Calculated properties

According to r2SCAN+rVV10, monoclinic BeH3P (C2) has a m*h,a of 0.49 m_e and a b-axis hole mass mh,b of 0.50 m_e. At the r2SCAN+U level, Na6Ni3MnSb2O12 (P2) shows a hole effective mass at 15° from the normal to the bc plane of 9.8 m_e, a b-axis hole mass mh,b of 9.8 m_e and a hole effective mass at 15° from the c axis of 16 m_e. At the r2SCAN meta-GGA level, calcio-olivine (Ca2O4Si) shows a b-axis hole mass mh,b of 2.1 m_e, a mh* (∥ c) of 6.8 m_e and a m*h,a of 20 m_e. At the r2SCAN+rVV10 level, orthorhombic CdCu2Se2SiTe2 (Fmm2) shows a m*h,a of 0.26 m_e, a mh* (∥ c) of 0.77 m_e and a b-axis hole mass mh,b of 3.7 m_e. According to r2SCAN meta-GGA, trigonal F9Ga2In (P321) has an in-plane (ab) hole effective mass of 8.1 m_e and a mh* (∥ c) of 5.9 m_e. According to r2SCAN meta-GGA, rhombohedral CdO6PtSr3 (R-3c) has an in-plane (ab) hole effective mass of 3.4 m_e and a mh* (∥ c) of 1.2 m_e. According to r2SCAN+U, Ca2HfVO6 (P21/c) has a hole mass along an axis tilted 25° from [101] of 5.5 m_e, a hole mass along an axis tilted 10° from [10−1] of 7.1 m_e and a b-axis hole mass mh,b of 8.7 m_e. According to r2SCAN+rVV10, Rb2CdTiS4 (Pmmn) has a b-axis hole mass mh,b of 0.98 m_e, a mh* (∥ c) of 2.4 m_e and a m*h,a of 2.8 m_e. At the r2SCAN+rVV10 level, monoclinic Cl4Ra (C2/m) shows a hole effective mass at 5° from the c axis of 0.84 m_e, a hole effective mass at 5° from the normal to the bc plane of 5.0 m_e and a b-axis hole mass mh,b of 5.8 m_e. At the r2SCAN+rVV10 level, NiP2S6 (C2) shows a b-axis hole mass mh,b of 0.92 m_e, a hole effective mass at 8 degrees from the crystallographic a direction of 1.5 m_e and an effective mass of holes at 8° to the ab-plane normal of 6.8 m_e. According to r2SCAN+rVV10, orthorhombic MgSb (Pbca) has a b-axis hole mass mh,b of 0.39 m_e, a mh* (∥ c) of 0.52 m_e and a m*h,a of 0.55 m_e. According to r2SCAN+rVV10, monoclinic Pu2Rb3S6U (C2/m) has a m*h,a of 2.7 m_e and a b-axis hole mass mh,b of 3.4 m_e. At the r2SCAN+rVV10 level, monoclinic C7H2N4O4 (P21/c) shows a hole effective mass at 3° from the c axis of 2.9 m_e, a b-axis hole mass mh,b of 3.2 m_e and a hole effective mass at 3° from the normal to the bc plane of 17 m_e. According to r2SCAN meta-GGA, tetragonal Cl2F8Sr (I422) has a mh* (∥ c) of 26 m_e. At the r2SCAN meta-GGA level, rhombohedral Ca3La4O9 (R3) shows an in-plane (ab) hole effective mass of 3.2 m_e and a mh* (∥ c) of 6.1 m_e. At the r2SCAN+rVV10 level, orthorhombic CdCl2I2Rb2 (Ama2) shows a mh* (∥ c) of 10 m_e, a b-axis hole mass mh,b of 10 m_e and a m*h,a of 30 m_e.